Simulation summary

Task: estimate the r2SCAN+rVV10 result for C15H10O6Zn (space group P2/c).
Answer: field gradient Vzz (Zn) -5.58 ×10²¹ V/m², field gradient's asymmetry (Zn) 0.50, quadrupole coupling size (Zn) 16.4 MHz and highest NQR line (Zn) 4.72 MHz

Task: estimate the r2SCAN+U result for TlNpSn<sub>2</sub>Cl<sub>8</sub> (space group P-1, No. 2).
Answer: field gradient Vzz (Tl) -7.78 ×10²¹ V/m², field gradient's asymmetry (Tl) 0.35, field gradient Vzz (Sn) -14.8 ×10²¹ V/m² and field gradient's asymmetry (Sn) 0.19

Q: What does r2SCAN+rVV10 give for CsRbSr2As2 (space group P4mm)?
A: The field gradient Vzz (Cs) is -2.76 ×10²¹ V/m², the field gradient's asymmetry (Cs) is 0.00, the quadrupole coupling size (Cs) is 0.229 MHz, the highest NQR line (Cs) is 0.049 MHz, the field gradient Vzz (Rb) is -2.56 ×10²¹ V/m² and the field gradient's asymmetry (Rb) is 0.00.

Task: estimate the r2SCAN result for MgCoGa<sub>5</sub> (space group P4/mmm, No. 123).
Answer: field gradient Vzz (Mg) 0.28 ×10²¹ V/m², field gradient's asymmetry (Mg) 0.00, quadrupole coupling size (Mg) 1.35 MHz, highest NQR line (Mg) 0.404 MHz, field gradient Vzz (Co) 0.33 ×10²¹ V/m² and field gradient's asymmetry (Co) 0.00

Task: estimate the r2SCAN result for Rb<sub>2</sub>TlYF<sub>6</sub> (space group P2<sub>1</sub>/c, No. 14).
Answer: field gradient Vzz (Y) 1.67 ×10²¹ V/m² and field gradient's asymmetry (Y) 0.11

Task: estimate the r2SCAN+rVV10 result for Rb2SrCeS4 (space group P2/m).
Answer: field gradient Vzz (Sr) 3.89 ×10²¹ V/m², field gradient's asymmetry (Sr) 0.55, quadrupole coupling size (Sr) 28.7 MHz, highest NQR line (Sr) 4.66 MHz, field gradient Vzz (Ce) 10.3 ×10²¹ V/m² and field gradient's asymmetry (Ce) 0.71

Task: estimate the r2SCAN+rVV10 result for CuAsO3 (space group Pmma).
Answer: field gradient Vzz (Cu) -12.5 ×10²¹ V/m², field gradient's asymmetry (Cu) 0.30, quadrupole coupling size (Cu) 66.4 MHz and highest NQR line (Cu) 33.7 MHz

Q: What does r2SCAN give for TlSr<sub>4</sub>Al<sub>2</sub>O<sub>9</sub> (space group I4/mmm, No. 139)?
A: The field gradient Vzz (Tl) is -55.8 ×10²¹ V/m², the field gradient's asymmetry (Tl) is 0.00, the field gradient Vzz (Al) is 2.01 ×10²¹ V/m², the field gradient's asymmetry (Al) is 0.00, the quadrupole coupling size (Al) is 7.14 MHz and the highest NQR line (Al) is 2.14 MHz.

Task: estimate the r2SCAN result for ZrNbW<sub>6</sub> (space group P4/mmm, No. 123).
Answer: field gradient Vzz (Zr) 0.64 ×10²¹ V/m², field gradient's asymmetry (Zr) 0.00, quadrupole coupling size (Zr) 2.74 MHz, highest NQR line (Zr) 0.822 MHz, field gradient Vzz (Nb) -0.69 ×10²¹ V/m² and field gradient's asymmetry (Nb) 0.00

Q: What does r2SCAN give for NiRhPt<sub>6</sub> (space group P4/mmm, No. 123)?
A: The field gradient Vzz (Ni) is -6.90 ×10²¹ V/m², the field gradient's asymmetry (Ni) is 0.00, the quadrupole coupling size (Ni) is 27.0 MHz, the highest NQR line (Ni) is 13.5 MHz, the field gradient Vzz (Rh) is -0.92 ×10²¹ V/m² and the field gradient's asymmetry (Rh) is 0.00.

Task: estimate the r2SCAN result for cubic iron disulphide.
Answer: field gradient Vzz (Fe) -3.56 ×10²¹ V/m², field gradient's asymmetry (Fe) 0.00, field gradient Vzz (S) 16.5 ×10²¹ V/m², field gradient's asymmetry (S) 0.00, quadrupole coupling size (S) 27.7 MHz and highest NQR line (S) 13.9 MHz

Task: estimate the r2SCAN result for ordered ZnIn<sub>1.5</sub>Ga<sub>3.5</sub> (space group P2/m, No. 10).
Answer: field gradient Vzz (Zn) -3.38 ×10²¹ V/m², field gradient's asymmetry (Zn) 0.66, quadrupole coupling size (Zn) 9.98 MHz and highest NQR line (Zn) 2.79 MHz

Q: What does r2SCAN give for Sr<sub>2</sub>IrGa<sub>6</sub> (space group P-3m1, No. 164)?
A: The field gradient Vzz (Sr) is 2.07 ×10²¹ V/m², the field gradient's asymmetry (Sr) is 0.00, the quadrupole coupling size (Sr) is 15.3 MHz, the highest NQR line (Sr) is 2.55 MHz, the field gradient Vzz (Ga) is -9.04 ×10²¹ V/m² and the field gradient's asymmetry (Ga) is 0.10.

Task: estimate the r2SCAN+rVV10 result for TlIn<sub>2</sub>SnBr<sub>5</sub> (space group Cmc2<sub>1</sub>, No. 36).
Answer: field gradient Vzz (Tl) -10.1 ×10²¹ V/m², field gradient's asymmetry (Tl) 0.93, field gradient Vzz (Sn) -1.17 ×10²¹ V/m² and field gradient's asymmetry (Sn) 0.77

Task: estimate the r2SCAN result for FeNi<sub>5</sub> (space group C2/m, No. 12).
Answer: field gradient Vzz (Fe) 1.38 ×10²¹ V/m² and field gradient's asymmetry (Fe) 0.17

Q: What does r2SCAN give for La<sub>2</sub>Rh<sub>2</sub>Pd (space group Immm, No. 71)?
A: The field gradient Vzz (Pd) is 10.3 ×10²¹ V/m², the field gradient's asymmetry (Pd) is 0.67, the quadrupole coupling size (Pd) is 164 MHz and the highest NQR line (Pd) is 45.8 MHz.

Q: What does r2SCAN give for Ba<sub>2</sub>PdAu<sub>4</sub>Ga<sub>3</sub> (space group P-4m2, No. 115)?
A: The field gradient Vzz (Ba) is -1.42 ×10²¹ V/m², the quadrupole coupling size (Ba) is 8.10 MHz, the highest NQR line (Ba) is 4.05 MHz, the field gradient Vzz (Pd) is 1.78 ×10²¹ V/m² and the field gradient's asymmetry (Pd) is 0.00.

Task: estimate the r2SCAN+rVV10 result for SrUP<sub>2</sub>S<sub>8</sub> (space group P4<sub>2</sub>/mbc, No. 135).
Answer: field gradient Vzz (Sr) 2.34 ×10²¹ V/m², field gradient's asymmetry (Sr) 0.67, quadrupole coupling size (Sr) 17.2 MHz, highest NQR line (Sr) 2.77 MHz, field gradient Vzz (P) -1.76 ×10²¹ V/m² and field gradient's asymmetry (P) 0.21

Task: estimate the r2SCAN result for Ca3Pd3Cu2 (space group Cmcm).
Answer: field gradient Vzz (Cu) 1.65 ×10²¹ V/m², field gradient's asymmetry (Cu) 0.41, quadrupole coupling size (Cu) 8.78 MHz and highest NQR line (Cu) 4.51 MHz

Task: estimate the r2SCAN result for Cs<sub>2</sub>CdV<sub>2</sub>O<sub>6</sub>Cl<sub>2</sub> (space group Cm, No. 8).
Answer: field gradient Vzz (V) -3.40 ×10²¹ V/m², field gradient's asymmetry (V) 0.97, quadrupole coupling size (V) 4.28 MHz and highest NQR line (V) 0.824 MHz

Q: What does r2SCAN give for TiRhGa<sub>5</sub> (space group P4/mmm, No. 123)?
A: The field gradient Vzz (Ti) is -2.32 ×10²¹ V/m², the field gradient's asymmetry (Ti) is 0.00, the quadrupole coupling size (Ti) is 13.8 MHz, the highest NQR line (Ti) is 2.96 MHz, the field gradient Vzz (Rh) is 0.79 ×10²¹ V/m² and the field gradient's asymmetry (Rh) is 0.00.

Task: estimate the r2SCAN result for Y<sub>2</sub>Ir<sub>3</sub>Ge<sub>4</sub> (space group Cmce, No. 64).
Answer: field gradient Vzz (Y) -4.96 ×10²¹ V/m² and field gradient's asymmetry (Y) 0.63

Task: estimate the r2SCAN+rVV10 result for CdC4N2H4Cl2 (space group C2/m).
Answer: field gradient Vzz (Cl) -6.51 ×10²¹ V/m², field gradient's asymmetry (Cl) 0.17, quadrupole coupling size (Cl) 12.9 MHz and highest NQR line (Cl) 6.47 MHz

Task: estimate the r2SCAN result for Y<sub>2</sub>Ti<sub>2</sub>Ge<sub>2</sub>C (space group I4/mmm, No. 139).
Answer: field gradient Vzz (Ge) -0.71 ×10²¹ V/m², field gradient's asymmetry (Ge) 0.00, quadrupole coupling size (Ge) 3.35 MHz, highest NQR line (Ge) 0.559 MHz, field gradient Vzz (C) 1.34 ×10²¹ V/m² and field gradient's asymmetry (C) 0.00